| formula | symmetry | case | functional | remark | result |
|---|---|---|---|---|---|
| NbTl3S4 | P-1 | - | r2SCAN+rVV10 | - | energy above hull 0.0 meV/atom; cohesive energy 4.04 eV/atom; density 6.20 g/cm³; formation energy with spin-orbit coupling -0.714 eV/atom |
| inverse spinel Fe2MgO4 | Imma | - | revPBE+D3 | D3 may have made this false; the same as without the splitting, since it is a metal in revPBE+D3 | highest phonon at Γ with LO-TO splitting 629 cm⁻¹ |
| CrCeS3 | Pnma | - | DFT (r2SCAN) | - | electron density of states mass 0.41 m_e; effective density of conduction states at 300 K 6.5e+18 per cm³; distance to the next conduction band of its spin 0.29 eV; distance to the conduction bottom of the other spin 0.08 eV; hole mass 6.6 m_e; hole density of states mass 7.2 m_e |
| Ba6Sr2Cu7CoO24 | Pmm2 | - | DFT (r2SCAN) | - | mean Bader basin volume (Ba) 20.1 Å³; mean Bader basin volume (Sr) 15.2 Å³; mean Bader basin volume (Cu) 7.6 Å³; mean Bader basin volume (Co) 6.7 Å³; mean Bader basin volume (O) 11.6 Å³ |
| Ga2RhSc2 | P4/mbm | - | DFT (r2SCAN) | - | interband ε2 (0.5 eV) 41; interband ε2 (0.75 eV) 46; interband ε2 (1 eV) 30; interband ε2 (1.25 eV) 27; interband ε2 (1.5 eV) 17; interband ε2 (2 eV) 22 |
| Ga6Ir5Co | Cmmm | - | r2SCAN + SOC | - | orbital moments (spins along c, Co) 0.027 μB |
| Sn3Ba5 | I4/mcm | - | DFT (r2SCAN) | - | formation energy -0.77 eV per atom |
| Ir5WTa4 | P4/mmm | - | DFT (r2SCAN) | - | electrons per atom (filled shells, Ta 5d) 4.0; band centre from the Fermi level (filled shells, Ta 5d) -2.90 eV; electrons per atom (filled shells, W 5d) 4.9; band centre from the Fermi level (filled shells, W 5d) -3.23 eV; electrons per atom (filled shells, Ir 5d) 7.9; band centre from the Fermi level (filled shells, Ir 5d) -3.44 eV |
| EuLi2GeO2S2 | C2 | - | DFT (r2SCAN) | - | electron mass (at 21° from [101]) 0.45 m_e; electron mass (along b) 0.83 m_e; electron mass (at 9° from [10−1]) 2.5 m_e |
| ScLuRb2S4 | P-3m1 | at 600 K | r2SCAN+rVV10 | - | lattice thermal conductivity within one 100 nm grain (a) 2.0 W/(m K); lattice thermal conductivity within one 100 nm grain (b) 2.0 W/(m K); lattice thermal conductivity within one 100 nm grain (c) 0.80 W/(m K) |
| Te2SO7(010) covered by ScGe(111) | - | - | r2SCAN+rVV10 | - | shortest distance across 2.04 Å; interface dipole -1.29 eV |
| Bi2HfBaO8 | C2/m | - | DFT (r2SCAN) | without LO-TO splitting | highest zone-center phonon frequency 739 cm⁻¹ |
| Ni6Sc12Ge | Im-3 | - | DFT (r2SCAN) | - | net magnetic moment 0.04 μB per atom |
| Al8Cr4Ho(101) slab | I4/mmm | - | DFT (r2SCAN) | - | surface energy 1.65 J/m² |
| Zn3Sr2O5 | - | (010)-cut slab, about 8 Å thick (on the ordered crystal's own axes), with Cd for the outermost Zn | sX-LDA | - | theoretical smallest direct gap 2.625 eV |
| Ba2SiSe4 | P21/c | - | hybrid DFT (HSE06) | - | theoretical band gap 3.14 eV |
| YPSe2S2 | P-1 | at 600 K | r2SCAN+rVV10 | - | median speed (heat carriers along the worst direction) 1.1 km/s; median lifetime (heat carriers along the worst direction) 12 ps |
| Sn4Ag2Pd | C2/m | - | DFT (r2SCAN) | - | bulk modulus 73 GPa |
| BiI3 | P-31m | vacant I site (VI) | DD-RSH-CAM | - | transition level above valence band (+1/-1) 1.95 eV; transition level below conduction band (+1/-1) 1.33 eV |
| Y4Te2SeS4 | C2/m | at 600 K | r2SCAN+rVV10 | - | cubic forces at classical thermal displacements percent of harmonic 25; four phonon percent of heat carrying phonons scattering 20; tunnelling percent of conductivity 14 |
| KErTe2(10-14) covered by LaS(100) | - | - | r2SCAN+rVV10 | - | shortest distance across 2.85 Å; interface dipole -1.03 eV |
| LaRbCs2F6 | P2_1/c | - | DFT (r2SCAN) | - | energy above hull 23 meV/atom; cohesive energy 4.65 eV/atom; density 4.18 g/cm³ |
| HfBe5 | P6/mmm | - | DFT (r2SCAN) | - | net magnetic moment 0.00 μB per atom |
| ZnGd2BaO5 | Pnma | - | r2SCAN0 | - | formation energy -3.11 eV per atom |
| ordered Ba1.5Sr0.5ZnWO6 | R3m | Ho-for-Sr substitution (HoSr), in the growth that favours it most | r2SCAN with HSE06 band edges | further charges may be stable | formation energy with Fermi level at valence band top (charge +1) -1.49 eV; formation energy with Fermi level at valence band top (charge 0) 2.20 eV |
| CuLu2O4 | I4/mmm | - | DFT (r2SCAN) | - | net magnetic moment 0.00 μB per atom |
| La12Ni5Sn | Immm | - | DFT (r2SCAN) | - | nearest neighbours (Ni–Ni) 2.66 Å; nearest neighbours (La–Ni) 2.77 Å; nearest neighbours (La–Sn) 3.56 Å |
| AlBeHgCuTe4 | I-4 | - | hybrid DFT (HSE06) | - | theoretical band gap 1.75 eV |
| La4FeSn | Immm | - | DFT (r2SCAN) | - | resistivity times mean free path along worst axis 35.7 ×10⁻¹⁶ Ω m²; spin polarisation of current 19 % |
| Al2Ga2MgSr | P-3m1 | - | DFT (r2SCAN) | - | unscreened plasma energy of free electrons 6.10 eV; least unscreened plasma energy over polarisations 4.36 eV; lowest plasmon 12.77 eV; plasmonic quality −ε1/ε2 at 633 nm 0.29; sunlight absorbed by an opaque piece 34 %; daylight through a 10 nm film 19 % |
| Tm2CuB4O10 | P21/c | - | DFT (r2SCAN) | - | vibrational free energy (50 K) 103 meV/atom; vibrational free energy (100 K) 102 meV/atom; vibrational free energy (200 K) 96 meV/atom; vibrational free energy (298 K) 86 meV/atom; vibrational free energy (600 K) 25 meV/atom; vibrational free energy (1000 K) -105 meV/atom |
| Al3PrBr12 | P3_121 | - | hybrid DFT (HSE06) | 4f levels left out | theoretical least direct gap 4.61 eV |